Calculated properties

YNiPd (space group Imma); r2SCAN; principal component of the electric field gradient at the palladium site: -11.1 ×10²¹ V/m²; asymmetry parameter of the electric field gradient at Pd: 0.19; Pd NQCC (absolute value): 177 MHz; max. NQR freq. (Pd): 52.8 MHz
La2OSe2 (space group Ibam); r2SCAN; principal component of the electric field gradient at the lanthanum site: 17.0 ×10²¹ V/m²; asymmetry parameter of the electric field gradient at La: 0.81; La NQCC (absolute value): 84.8 MHz; max. NQR freq. (La): 16.9 MHz; principal component of the electric field gradient at the oxygen site: 0.38 ×10²¹ V/m²; asymmetry parameter of the electric field gradient at O: 0.16
TlCmW2O8 (space group No. 15); r2SCAN; principal component of the electric field gradient at the thallium site: -2.33 ×10²¹ V/m²; asymmetry parameter of the electric field gradient at Tl: 0.36; principal component of the electric field gradient at the tungsten site: 30.2 ×10²¹ V/m²; asymmetry parameter of the electric field gradient at W: 0.84
Lu5OSi3 (space group No. 140); r2SCAN; principal component of the electric field gradient at the oxygen site: 0.08 ×10²¹ V/m²; asymmetry parameter of the electric field gradient at O: 0.00; O NQCC (absolute value): 0.049 MHz; max. NQR freq. (O): 0.015 MHz
AuHgRbS2 (space group No. 13); r2SCAN+rVV10; principal component of the electric field gradient at the rubidium site: 2.34 ×10²¹ V/m²; asymmetry parameter of the electric field gradient at Rb: 0.02; Rb NQCC (absolute value): 7.57 MHz; max. NQR freq. (Rb): 3.78 MHz; principal component of the electric field gradient at the sulfur site: -2.92 ×10²¹ V/m²; asymmetry parameter of the electric field gradient at S: 0.72
Tl3InO3 (space group P21/m); r2SCAN+rVV10; principal component of the electric field gradient at the indium site: 6.07 ×10²¹ V/m²; asymmetry parameter of the electric field gradient at In: 0.44; In NQCC (absolute value): 113 MHz; max. NQR freq. (In): 18.6 MHz
Ru2YZn20 (space group No. 227); r2SCAN; principal component of the electric field gradient at the yttrium site: 0.00 ×10²¹ V/m²; principal component of the electric field gradient at the ruthenium site: -8.37 ×10²¹ V/m²; asymmetry parameter of the electric field gradient at Ru: 0.00; Ru NQCC (absolute value): 93.1 MHz; max. NQR freq. (Ru): 27.9 MHz
Np3O12PbTl2 (space group No. 12); r2SCAN+U; principal component of the electric field gradient at the thallium site: -9.18 ×10²¹ V/m²; asymmetry parameter of the electric field gradient at Tl: 0.63; principal component of the electric field gradient at the lead site: -12.8 ×10²¹ V/m²; asymmetry parameter of the electric field gradient at Pb: 0.74
C4H4CuO6 (space group No. 18); r2SCAN+rVV10; principal component of the electric field gradient at the copper site: -17.7 ×10²¹ V/m²; asymmetry parameter of the electric field gradient at Cu: 0.17; Cu NQCC (absolute value): 94.1 MHz; max. NQR freq. (Cu): 47.3 MHz
Ba2Sn2Sr (space group No. 127); r2SCAN; principal component of the electric field gradient at the barium site: 8.36 ×10²¹ V/m²; asymmetry parameter of the electric field gradient at Ba: 0.33; Ba NQCC (absolute value): 47.7 MHz; max. NQR freq. (Ba): 24.3 MHz; principal component of the electric field gradient at the strontium site: 7.07 ×10²¹ V/m²; asymmetry parameter of the electric field gradient at Sr: 0.00
RuSc5Zn4 (space group No. 123); r2SCAN; principal component of the electric field gradient at the ruthenium site: 5.18 ×10²¹ V/m²; asymmetry parameter of the electric field gradient at Ru: 0.00; Ru NQCC (absolute value): 57.7 MHz; max. NQR freq. (Ru): 17.3 MHz
CrF5Hg (space group No. 15); r2SCAN+U; principal component of the electric field gradient at the chromium site: 3.44 ×10²¹ V/m²; asymmetry parameter of the electric field gradient at Cr: 0.35; Cr NQCC (absolute value): 12.5 MHz; max. NQR freq. (Cr): 6.37 MHz
Nb2IrS6 (space group C2/m); r2SCAN+rVV10; principal component of the electric field gradient at the niobium site: -8.48 ×10²¹ V/m²; asymmetry parameter of the electric field gradient at Nb: 0.61; Nb NQCC (absolute value): 65.6 MHz; max. NQR freq. (Nb): 10.6 MHz
Tl3SeAt (space group R-3m); r2SCAN+rVV10; principal component of the electric field gradient at the thallium site: -22.5 ×10²¹ V/m²; asymmetry parameter of the electric field gradient at Tl: 0.90; principal component of the electric field gradient at the selenium site: 5.66 ×10²¹ V/m²; asymmetry parameter of the electric field gradient at Se: 0.00; principal component of the electric field gradient at the astatine site: -29.7 ×10²¹ V/m²; asymmetry parameter of the electric field gradient at At: 0.00
NaBiMnF6 (space group P-31c); r2SCAN+U; principal component of the electric field gradient at the sodium site: 0.31 ×10²¹ V/m²; asymmetry parameter of the electric field gradient at Na: 0.00; Na NQCC (absolute value): 0.787 MHz; max. NQR freq. (Na): 0.393 MHz; principal component of the electric field gradient at the bismuth site: -0.80 ×10²¹ V/m²; asymmetry parameter of the electric field gradient at Bi: 0.14
HfMgP2 (space group No. 166); r2SCAN; principal component of the electric field gradient at the magnesium site: 0.14 ×10²¹ V/m²; asymmetry parameter of the electric field gradient at Mg: 0.00; Mg NQCC (absolute value): 0.669 MHz; max. NQR freq. (Mg): 0.201 MHz; principal component of the electric field gradient at the hafnium site: -3.34 ×10²¹ V/m²; asymmetry parameter of the electric field gradient at Hf: 0.00
Y2RuGa4Ge2 (space group I4/mmm); r2SCAN; principal component of the electric field gradient at the yttrium site: -0.53 ×10²¹ V/m²; asymmetry parameter of the electric field gradient at Y: 0.00; principal component of the electric field gradient at the ruthenium site: 0.91 ×10²¹ V/m²; asymmetry parameter of the electric field gradient at Ru: 0.00; Ru NQCC (absolute value): 10.1 MHz; max. NQR freq. (Ru): 3.04 MHz
YFe4As12 (space group Im-3); r2SCAN; principal component of the electric field gradient at the yttrium site: 0.00 ×10²¹ V/m²; principal component of the electric field gradient at the iron site: 3.74 ×10²¹ V/m²; asymmetry parameter of the electric field gradient at Fe: 0.00; principal component of the electric field gradient at the arsenic site: -15.4 ×10²¹ V/m²; asymmetry parameter of the electric field gradient at As: 0.39; As NQCC (absolute value): 116 MHz
I6Na2PuRb (space group No. 146); r2SCAN+U; principal component of the electric field gradient at the rubidium site: 1.18 ×10²¹ V/m²; asymmetry parameter of the electric field gradient at Rb: 0.13; Rb NQCC (absolute value): 3.80 MHz; max. NQR freq. (Rb): 1.91 MHz
Au2Cd3Cs2 (space group No. 12); r2SCAN; principal component of the electric field gradient at the cesium site: -13.2 ×10²¹ V/m²; asymmetry parameter of the electric field gradient at Cs: 0.39; Cs NQCC (absolute value): 1.09 MHz; max. NQR freq. (Cs): 0.231 MHz
GaMg6Sn2 (space group No. 71); r2SCAN; principal component of the electric field gradient at the gallium site: 1.81 ×10²¹ V/m²; asymmetry parameter of the electric field gradient at Ga: 0.73; Ga NQCC (absolute value): 7.48 MHz; max. NQR freq. (Ga): 4.06 MHz; principal component of the electric field gradient at the tin site: -1.92 ×10²¹ V/m²; asymmetry parameter of the electric field gradient at Sn: 0.39
FeRuZr2 (space group No. 123); r2SCAN; principal component of the electric field gradient at the zirconium site: 0.36 ×10²¹ V/m²; asymmetry parameter of the electric field gradient at Zr: 0.00; Zr NQCC (absolute value): 1.53 MHz; max. NQR freq. (Zr): 0.458 MHz; principal component of the electric field gradient at the iron site: 0.44 ×10²¹ V/m²; asymmetry parameter of the electric field gradient at Fe: 0.00
N3ScY2 (space group No. 164); r2SCAN; principal component of the electric field gradient at the yttrium site: -1.31 ×10²¹ V/m²; asymmetry parameter of the electric field gradient at Y: 0.00; principal component of the electric field gradient at the scandium site: 0.81 ×10²¹ V/m²; asymmetry parameter of the electric field gradient at Sc: 0.00; Sc NQCC (absolute value): 4.32 MHz; max. NQR freq. (Sc): 0.926 MHz
BaInIr (space group No. 12); r2SCAN; principal component of the electric field gradient at the barium site: -10.2 ×10²¹ V/m²; asymmetry parameter of the electric field gradient at Ba: 0.21; Ba NQCC (absolute value): 58.0 MHz; max. NQR freq. (Ba): 29.2 MHz; principal component of the electric field gradient at the indium site: 17.0 ×10²¹ V/m²; asymmetry parameter of the electric field gradient at In: 0.04